HfTi$_{3}$N$_{4}$ (space group No. 65) by r2SCAN -> volume of the conventional unit cell 161.1 Å³, number of atoms in the cell 16
C15 ErPt$_{2}$ by LDA -> volume of the conventional unit cell (24 atoms) 421.2 Å³
YScSe (space group P4/nmm) by MACE-MPA-0 (machine-learned potential) -> conventional cell volume (Z = 2) 132.3 Å³
Ba$_{4}$SbNbS$_{8}$ (space group No. 12) by PET-OMat-S (machine-learned potential) -> volume of the unit cell 796.4 Å³, number of atoms in the cell 28, volume per atom 28.44 Å³
MnNiPI (space group No. 156) by PBE -> cell volume 73.74 Å³, number of formula units Z 1
Cs$_{3}$PoF (space group No. 221) by LDA -> unit cell volume (5 atoms) 178.9 Å³, volume per atom 35.77 Å³
Cd$_{3}$GaSb$_{3}$ (space group No. 138) by r²SCAN+rVV10 -> unit-cell volume (Z = 4) 841.1 Å³, volume per atom 30.04 Å³
MgHfPb$_{2}$O$_{6}$ (space group No. 216) by r2SCAN -> unit-cell volume 566.6 Å³, number of atoms in the cell 40
La$_{2}$Cu$_{4}$P$_{3}$ (space group No. 119) by PBEsol -> unit cell volume (18 atoms) 309.0 Å³
InGaS$_{2}$ (space group No. 140) by PET-OMat-S (machine-learned potential) -> unit cell volume (16 atoms) 385.3 Å³
Ge$_{4}$ScBi$_{3}$Te$_{10}$ (space group No. 6) by r2SCAN -> conventional cell volume 588.1 Å³, number of formula units Z 1
Sc2TaMn3 (space group P4/mmm) by PBEsol -> unit cell volume 90.40 Å³, number of atoms in the cell 6
C15 ScNi$_{2}$ by r²SCAN+D4 -> volume of the conventional unit cell (24 atoms) 318.2 Å³
Na$_{2}$ZnGe$_{2}$Se$_{6}$ (space group No. 140) by vdW-DF3-opt2 -> cell volume V (Z = 4) 1129 Å³, volume per atom 25.66 Å³
As2S3 (space group P-1) by r²SCAN+D3(BJ) -> conventional cell volume (Z = 4) 492.3 Å³, volume per atom 24.61 Å³
SnZnSe2 (space group R3m) by LDA -> conventional cell volume (hexagonal axes) 303.1 Å³, number of atoms in the cell 12, volume per atom 25.26 Å³